With r2SCAN, we obtain for GaCu2Mg (P6_3/mmc) (remark: metallic, and in good metals electrons carry most of the heat) a bulk over shear modulus of 1.65, a longitudinal sound speed of 5.30 km/s, a transverse sound speed of 3.07 km/s, a mean sound speed of 3.41 km/s, a Debye temperature of 414 K and a minimum lattice thermal conductivity of 1.1 W/(m K).
Calculations on IrGaMnO6 (C2/c) with r2SCAN+U yield a sizes of spin moments (with spin-orbit coupling, Mn) of 3.32 μB and a sizes of spin moments (with spin-orbit coupling, Ir) of 0.79 μB.
Calculations on Np2H2BrCl3 (Pm) with r2SCAN+rVV10 yield a mean Bader charge (Np) of 1.94 e, a mean Bader charge (H) of -0.58 e, a mean Bader charge (Br) of -0.63 e and a mean Bader charge (Cl) of -0.70 e.
With r2SCAN, we obtain for a random alloy of Ti0.5Nb1.5GaC (P63/mmc) a formation energy of -0.7 eV/atom.
With r2SCAN+U, we obtain for Li2MnCr2Ti2P6O24 (P-1) a mean Bader charge (Li) of 0.92 e, a mean Bader charge (Mn) of 1.63 e, a mean Bader charge (Cr) of 2.01 e, a mean Bader charge (Ti) of 2.51 e, a mean Bader charge (P) of 3.90 e and a mean Bader charge (O) of -1.50 e.
Calculations on the 121Sb Mössbauer spectrum of Mg14AlSb (P-6m2) with r2SCAN yield an isomer shift against InSb (Sb) of -0.96 mm/s, a quadrupole coupling (Sb) of -3.18 mm/s, a field gradient Vzz (Sb) of 7.26 ×10²¹ V/m² and a field gradient's asymmetry (Sb) of 0.00.
Calculations on GaCsSe3 (P2_1/c) with r2SCAN with spin–orbit coupling yield a valence spin splitting of 0.00 meV, a valence spin splitting coefficient α of 0.00 eV Å, a conduction spin splitting of 0.00 meV and a conduction spin splitting coefficient α of 0.00 eV Å.
With r2SCAN, we obtain for CrVHf (Imma) an absorption of a small sphere in water (400 to 700 nm) of 12 μm²/μm³ and an absorption of a small sphere in water (700 to 1350 nm) of 3.3 μm²/μm³.
With r2SCAN, we obtain for Sr2YBiO6 (Pn-3) a field gradient Vzz (O) of 7.85 ×10²¹ V/m², a field gradient's asymmetry (O) of 0.27, a quadrupole coupling size (O) of 4.86 MHz and a highest NQR line (O) of 1.44 MHz.
Calculations on D03-ordered AlFe3 with PBEsol+DMFT yield a largest lasting moment of a d shell in the paramagnet of 2.208 μB and a largest instantaneous moment of a d shell of 2.537 μB.
Calculations on MoZnMg2N4 (I-42m) with r2SCAN yield an electron Frohlich coupling of 0.992, an electron polaron binding of 78 meV, an electron polaron mass of 0.69 m_e, a hole Frohlich coupling of 1.35, a hole polaron binding of 106 meV and a hole polaron mass of 1.5 m_e.
Calculations on Ca5P8 (C2/m) (at 600 K) with r2SCAN yield a cubic forces at classical thermal displacements percent of harmonic of 25, a four phonon percent of heat carrying phonons scattering of 14 and a tunnelling percent of conductivity of 14.
Calculations on Np2CdCuO8 (Cmmm) with r2SCAN yield a volume of 13 Å³/atom.
With PBEsol, we obtain for a neutral Nb_Ag center in AgCo4Nb (F-43m) (cell size N_atoms = 24) a density of states within about 0.4 eV of the Fermi level of 1.366 states/eV per atom, a spin polarisation near the Fermi level of -28.67 %, a net spin moment of the cell of 7.35 μB and a largest spin moment on one atom of 0.540 μB.
Calculations on NaRuH2Cl8 (C2/m) with r2SCAN+rVV10 yield a Neel temperature of 39 K, a mean field temperature of 74 K, a Curie Weiss temperature of -91 K, a magnon bandwidth of 14 meV, a fastest magnon speed of 10 km/s and a slowest magnon speed of 2.2 km/s.
Calculations on ZrMn2Ge4O12 (P4/nbm) with r2SCAN+U yield a field gradient Vzz (Mn) of 7.52 ×10²¹ V/m², a field gradient's asymmetry (Mn) of 0.41, a quadrupole coupling size (Mn) of 60.0 MHz, a highest NQR line (Mn) of 17.4 MHz, a field gradient Vzz (Zr) of 6.90 ×10²¹ V/m² and a field gradient's asymmetry (Zr) of 0.00.
With HSE06, we obtain for MgScHfTiO6 (R3) a calculated least direct gap of 2.54 eV.
Calculations on a N_O center in Tb3WO9B (P6_3) (6c (0.13, 0.62, 0.22)) with r2SCAN with HSE06 band edges (remark: 4f levels left out) yield a transition level below conduction band (+3/+2) of 4.30 eV, a transition level above valence band (+2/+1) of 1.73 eV, a transition level below conduction band (+2/+1) of 3.13 eV, a transition level above valence band (+1/0) of 1.84 eV and a transition level below conduction band (+1/0) of 3.02 eV.
Calculations on TaCo2Ga (Fm-3m) (-1.2% biaxial strain in the (001) plane) with PET-OMat-S (machine-learned potential) yield a lowest optical phonon at the zone centre (negative if imaginary) of 166.7 cm⁻¹.
With HSE06, we obtain for P_Si-P_Si in sinoite (Si2N2O) a metastable transition level above valence band (-1/-2) of 5.19 eV and a metastable transition level below conduction band (-1/-2) of 1.42 eV.
With r2SCAN, we obtain for Ti2Bi2O7 (C2/m) a calculated least direct gap with spin-orbit coupling of 2.79 eV. In the lab, Ti2Bi2O7 (Fd-3m) shows a band gap of 3.0 eV.
With r2SCAN+U, we obtain for Fe2Ga2VO8 (C2/m) a density of 4.88 g/cm³ and an energy above competing phases of 24 meV/atom.
With r2SCAN, we obtain for ScSr2F7 (P2_1/c) a formation energy of -4.3 eV/atom.
Calculations on Rb4ThO4 (C2/m) with r2SCAN shifted to the HSE06 gap yield a calculated onset above band gap of 0.38 eV, an onset of direct absorption at 10 per μm of 3.50 eV, a direct absorption at 589 nm of 0.00 per μm and an efficiency of an ideal solar cell 0.5 μm thick by direct absorption of 7.9 %.